We ran PET-OMAD-S+D3(BJ) (machine-learned potential) on BiSb5Te6 [P3m1] and found that its unit cell volume is 356.3 Å³ and its number of atoms in the cell is 12. We ran PET-OMAD-S (machine-learned potential) on MgZn5O6 [P31m] and found that its unit cell volume (Z = 1) is 141.9 Å³. When bismuth thiochloride (BiSCl) [P3m1] is calculated with r2SCAN+D3(BJ), the unit cell volume is 84.11 Å³ and the number of atoms in the cell is 3. We ran DFT-PBEsol on Ba2ZnO3 [Immm] and found that its unit cell volume is 205.5 Å³ and its number of formula units Z is 2.